At the PBEsol level, CsKCd2SPo2 (Cm) (+3.6% biaxial strain in the (001) plane) (remark: without LO-TO splitting) shows a highest phonon wavenumber at q = 0 (without LO–TO splitting) of 295 cm⁻¹.

According to r2SCAN, AuScS$_{2}$ (R-3m) has an Au RMS displacement per axis at 298 K of 0.151 angstrom, a Sc RMS displacement per axis at 298 K of 0.107 angstrom and a S RMS displacement per axis at 298 K of 0.102 angstrom.

At the r2SCAN level, Cu8O7 (Cm) (at 300 K) shows a lattice contribution to the thermal conductivity of 9.2 W/m·K, a monoisotopic lattice thermal conductivity of 9.3 W/m·K, a κ$_{ph}$ with boundary scattering for 100 nm grains of 6.1 W/m·K, a lattice thermal diffusivity α$_{L}$ of 3.1 mm²/s, a C$_{V}$ of 2.99 MJ/(m³ K) and a heat-capacity-weighted anharmonic phonon linewidth as a percentage of frequency of 2.0.

At the r2SCAN level, ZrTi$_{2}$Mo (P4/mmm) shows a N(E) within ~0.2 eV of E$_{F}$ of 1.524 states/eV per atom and a ⟨v$_{F}$⟩ of 2.867 10⁵ m/s.

According to r2SCAN, YPt$_{2}$Cu$_{3}$ (P6/mmm) has an interband ε$_{2}$ at 0.5 eV of 165, an interband ε$_{2}$ at 0.75 eV of 61, an interband ε$_{2}$ at 1 eV of 26, an interband ε$_{2}$ at 1.25 eV of 19, an interband ε$_{2}$ at 1.5 eV of 17 and an interband ε$_{2}$ at 2 eV of 15.

According to r²SCAN+U+SOC, holes in layered LiCoO2 (R-3m) has a thermopower at 900 K for a doping level of 1e+18 cm⁻³ of 877 μV K⁻¹, a thermopower at 900 K for a doping level of 1e+19 cm⁻³ of 679 μV K⁻¹, a thermopower at 900 K for a doping level of 1e+20 cm⁻³ of 481 μV K⁻¹ and a thermopower at 900 K for a doping level of 1e+21 cm⁻³ of 283 μV K⁻¹.

At the GFN1-xTB (tight binding) level, AgCuCl$_{6}$ (R-3) (at 3 GPa) shows a N(E) within ~0.2 eV of E$_{F}$ of 0.636 states/eV per atom.

At the HSE06+SOC level, hole-type charge carriers in ScRhSi$_{2}$ (Pnma) shows a maximum power factor divided by relaxation time at 300 K of 0.040 ×10¹⁰ W/(m K² s), a maximum power factor divided by relaxation time at 600 K of 0.56 ×10¹⁰ W/(m K² s) and a maximum power factor divided by relaxation time at 900 K of 1.6 ×10¹⁰ W/(m K² s).

At the HSE06+SOC level, hole-type charge carriers in BaSr$_{2}$Sb$_{2}$ (P-3m1) shows a thermopower at 300 K for a doping level of 1e+18 cm⁻³ of 488 μV K⁻¹, a thermopower at 300 K for a doping level of 1e+19 cm⁻³ of 293 μV K⁻¹, a thermopower at 300 K for a doping level of 1e+20 cm⁻³ of 125 μV K⁻¹ and a thermopower at 300 K for a doping level of 1e+21 cm⁻³ of 68 μV K⁻¹.

According to r2SCAN, monoclinic WP$_{2}$ has a Bader volume averaged over W sites of 13.1 Å3 and a Bader volume averaged over P sites of 15.5 Å3.

At the HSE06+SOC level, electrons in Lu(SeO3)F (P21/m) shows a maximum power factor divided by relaxation time at 300 K of 6.1 ×10¹⁰ W/(m K² s), a maximum power factor divided by relaxation time at 600 K of 16 ×10¹⁰ W/(m K² s) and a maximum power factor divided by relaxation time at 900 K of 26 ×10¹⁰ W/(m K² s).

According to r2SCAN, Ge$_{3}$As$_{4}$ (P-43m) has a mass per unit volume of 5.270 g/cm3, an average nearest-neighbor distance ⟨d$_{NN}$⟩ of 2.472 angstrom, a lattice constant a of 5.463 angstrom and a ⟨d⟩ from the Ge site to its 4 NNs of 2.472 angstrom.